{"compound": "(010)-oriented GaV2O6 surface", "space_group": "Cm", "system": "terminated by GaV2O6 over GaV2O6, from the bulk band edges", "method": "r2SCAN+U", "surface electron affinity χ [eV]": 4.89}
{"compound": "K3Mn2Br2Cl5", "space_group": "I4/mmm", "method": "r2SCAN+U+rVV10", "occupation n_3p per Cl atom": 5.7, "VBM-referenced center of mass of the occupied Cl 3p partial DOS [eV]": -2.25}
{"compound": "CrCoIr6", "space_group": "P-6m2", "method": "r2SCAN", "ε2^inter(3 eV)": 28, "ε2^inter(5 eV)": 9.3}
{"compound": "SrPdSn", "space_group": "C2/m", "method": "r2SCAN", "average Bader volume of Sr [Å³]": 20.6, "average Bader volume of Pd [Å³]": 26.4, "average Bader volume of Sn [Å³]": 33.1}
{"compound": "ZrGeTe3Se", "space_group": "Cmc2_1", "system": "holes", "method": "HSE06 + spin-orbit coupling", "Seebeck coefficient at 300 K and a carrier concentration of 1e+18 cm⁻³ [uV/K]": 403, "Seebeck coefficient at 300 K and a carrier concentration of 1e+19 cm⁻³ [uV/K]": 213, "Seebeck coefficient at 300 K and a carrier concentration of 1e+20 cm⁻³ [uV/K]": 79, "Seebeck coefficient at 300 K and a carrier concentration of 1e+21 cm⁻³ [uV/K]": 27}
{"compound": "TiS deposited on 3C-SiC(110)", "method": "r2SCAN", "interfacial energy σ [J/m²]": 2.73}
{"compound": "NaCsTe", "space_group": "F-43m", "method": "AK13", "electron effective mass m* [m₀]": 1.05}
{"compound": "La2Au4Ga3Sn", "space_group": "P-4m2", "method": "r2SCAN", "occupation n_4s per Ga atom": 1.3, "occupied Ga 4s band center relative to the Fermi level [eV]": -6.48, "occupation n_4p per Ga atom": 2.4, "occupied Ga 4p band center relative to the Fermi level [eV]": -3.03, "occupation n_5s per Sn atom": 1.4, "occupied Sn 5s band center relative to the Fermi level [eV]": -7.74}
{"compound": "(11-20)-oriented KLiRhF6 surface", "space_group": "P312", "system": "d_slab = 10.5 Å", "method": "r2SCAN", "remark": "doubtful: the gap is so narrow that the bands may be crossed or inverted", "calculated energy gap [eV]": 0.14}
{"compound": "Ca4MgIn3", "space_group": "R-3m", "system": "substitutional Ge impurity at the In site (14-fold site), 1-in-12 replacement", "method": "PBEsol", "ΔE_sub [eV]": -0.13}
{"compound": "Sc4Ni3Pt2", "space_group": "C2/m", "method": "r2SCAN", "DOS at EF with SOC [per eV per atom]": 0.60, "cohesive energy Ec including the spin-orbit interaction [eV per atom]": 5.22}
{"compound": "β-As2Te3", "space_group": "R-3m", "method": "vdW-DF-cx", "density [g/cm^3]": 6.46, "formation energy with respect to competing phases [meV/atom]": -11, "density of states at the Fermi level [per eV per atom]": 0.01, "measured": "As2Te3 (C2/m): density 6 g/cm³ (300 K)"}
{"compound": "LiSrPuBr6", "space_group": "P-31c", "method": "r2SCAN+U", "energy above hull (E_hull) [meV/atom]": 19, "density [g/cm^3]": 4.54}
{"compound": "Ba2Ag4Sn3Ge", "space_group": "P-4m2", "method": "r2SCAN", "density of states at the Fermi level [per eV per atom]": 0.45}
{"compound": "KZnCdBO3Cl2", "space_group": "R3", "system": "under 0.5 GPa", "method": "GLLB-SC", "calculated Eg^dir [eV]": 6.383}
{"compound": "SmNiGa", "space_group": "Pnma", "method": "r2SCAN", "CIELAB lightness L*": 78, "colour parameter a*": 2, "colour coordinate b*": 8, "C*ab": 8}